Simulation summary

At the r²SCAN level, the La 3d core level of monoclinic La<sub>2</sub>Au<sub>2</sub>Al in C2/m (reference: fcc lanthanum, in space group 225) shows an initial-state BE shift of 0.14 eV.
At the r²SCAN+U shifted to the HSE06 gap level, monoclinic LiTiSi<sub>2</sub>O<sub>6</sub> in C2/c shows a n<sub>∞</sub> of 1.73, an electronic dielectric constant of 2.98, a real part of the complex refractive index at 589 nm of 1.76, a long-wavelength birefringence of 0.026, a 589 nm birefringence of 0.035 and an Abbe value of 26.